Computed values

1. wurtzite InP (P63mc): PET-OMAD-S (machine-learned potential) cell volume V 101.7 Å³, number of atoms in the cell 4
2. K2SCl4IBr (I4, #79): DFT-PBEsol cell volume V 509.7 Å³, number of atoms in the cell 18
3. gamma-MoC: SevenNet-l3i5 (machine-learned potential) cell volume V (Z = 1) 20.98 Å³, volume per atom 10.49 Å³
4. HfWTi2O8 (Cm, #8): MACE-MPA-0 (machine-learned potential) cell volume V (24 atoms) 325.4 Å³
5. ordered Ga0.5In0.5S (R-3m, #166): DFT-PBEsol cell volume V (hexagonal axes) 242.6 Å³, number of atoms in the cell 12, volume per atom 20.22 Å³
6. SrMg2InO (P4/mmm): DFT-r2SCAN cell volume V 102.8 Å³, number of atoms in the cell 5
7. ordered AlAs0.25P0.75 (P-43m, #215): DFT-PBEsol cell volume V 168.1 Å³, number of atoms in the cell 8, volume per atom 21.01 Å³
8. LiGaGe (F-43m, #216): vdW-DF-cx cell volume V (Z = 4) 219.8 Å³
9. Ge6Si5C5 (Cm): SevenNet-0 (machine-learned potential) cell volume V (32 atoms) 471.6 Å³
10. Na2O (R-3m, #166): SevenNet-0 (machine-learned potential) cell volume V (hexagonal axes, Z = 6) 317.6 Å³, volume per atom 17.65 Å³
11. C15H9BrCl2O (P21, #4): r2SCAN+rVV10 cell volume V (56 atoms) 659.1 Å³
12. ordered Ta3Sn0.25Ge0.25Si0.5 (Fm-3, #202): PET-OMAD-S (machine-learned potential) cell volume V (64 atoms) 1079 Å³
13. Ta3Os (P4/mmm, #123): DFT-r2SCAN cell volume V 67.56 Å³, number of atoms in the cell 4
14. Sn2S3Te (Pm, #6): r2SCAN+D3(BJ) cell volume V 155.7 Å³, number of formula units Z 1
15. ordered K0.5Li0.5HS (P-4m2, #115): DFT-PBEsol cell volume V (6 atoms) 115.5 Å³, volume per atom 19.26 Å³
16. Ba2Hf2SiCl5 (Immm, #71): DFT-PBEsol cell volume V 506.7 Å³, number of formula units Z 2